First-principles data

| formula | space group | functional | remark | result |
|---|---|---|---|---|
| BiAgBa | #194 | WC | - | volume of the conventional unit cell (Z = 2) 189.9 Å³; volume per atom 31.65 Å³ |
| Ga₄In₂As₃N₃ | #8 | PET-OMat-S (machine-learned potential) | - | volume of the conventional unit cell 446.1 Å³; number of atoms in the cell 24 |
| NiCrP₂ | #194 | r2SCAN meta-GGA | - | volume of the conventional unit cell (Z = 2) 100.2 Å³ |
| ε-cobalt monosilicide | - | r2SCAN meta-GGA | - | volume of the conventional unit cell 84.24 Å³; number of atoms in the cell 8 |
| Bi₂Mg₄FrSb | #123 | r²SCAN+rVV10 | - | volume of the conventional unit cell 263.2 Å³; number of formula units Z 1 |
| AuLi₃S₂ | #72 | r²SCAN+rVV10 | - | volume of the conventional unit cell 403.7 Å³; number of atoms in the cell 24 |
| TcVI₆ | #84 | r²SCAN+rVV10 | - | volume of the conventional unit cell (Z = 2) 593.6 Å³; volume per atom 37.10 Å³ |
| BaTeO4 | P21/c | r2SCAN meta-GGA | - | volume of the conventional unit cell 406.1 Å³; number of atoms in the cell 24; volume per atom 16.92 Å³ |
| AlGa₃Se₄ | #186 | r²SCAN+rVV10 | - | volume of the conventional unit cell 394.2 Å³; number of atoms in the cell 16 |
| SnGeSi₂O₈ | #5 | DFT (PBE) | - | volume of the conventional unit cell (24 atoms) 390.4 Å³; volume per atom 16.26 Å³ |
| C₁₀H₁₀Cl₄N₂Zn | #14 | HSE06+D3(BJ) | doubtful: the cell isn't fully relaxed | volume of the conventional unit cell 1333 Å³; number of formula units Z 4 |
| CoRhP | F-43m | r2SCAN meta-GGA | - | volume of the conventional unit cell (12 atoms) 151.2 Å³ |
| Zr12PdC8Sb8 | R-3m | r2SCAN meta-GGA | - | volume of the conventional unit cell (hexagonal axes, 87 atoms) 1649 Å³; volume per atom 18.95 Å³ |
| KH2MnPO5 | Pmn21 | r2SCAN meta-GGA | not the ground state | volume of the conventional unit cell (20 atoms) 228.5 Å³ |
| OsMn₂Si | #216 | WC | - | volume of the conventional unit cell 190.4 Å³; number of atoms in the cell 16 |
| HgFr₂F₂Cl₂ | #139 | DFT (PBEsol) | - | volume of the conventional unit cell 395.5 Å³; number of formula units Z 2; volume per atom 28.25 Å³ |
| thallium vanadium sulfide | #217 | PBE+D3 | - | volume of the conventional unit cell 421.8 Å³; number of atoms in the cell 16; volume per atom 26.36 Å³ |
| AgSrSb | #187 | DFT-LDA | - | volume of the conventional unit cell 81.27 Å³; number of atoms in the cell 3 |
| neptunium(IV) fluoride | #97 | r2SCAN meta-GGA | - | volume of the conventional unit cell 138.4 Å³; number of atoms in the cell 10 |
| Sn2GeSiO8 | I-4 | DFT (PBEsol) | - | volume of the conventional unit cell 242.0 Å³; number of atoms in the cell 24; volume per atom 10.08 Å³ |
| Rh4Zn2TlSn | P4/mmm | r2SCAN meta-GGA | - | volume of the conventional unit cell (8 atoms) 121.5 Å³ |
| copper dibromide | #12 | GFN1-xTB (tight binding) | doubtful: it relaxed to a cell whose proportions differ from the given one's by over 8% | volume of the conventional unit cell 144.3 Å³; number of atoms in the cell 6 |
| dehydroxylated pyrophyllite (Al₂Si₄O₁₁) | #2 | r²SCAN+D3(BJ) | - | volume of the conventional unit cell (Z = 1) 217.5 Å³ |
| InTi₃N | #221 | DFT (PBEsol) | - | volume of the conventional unit cell (5 atoms) 71.45 Å³ |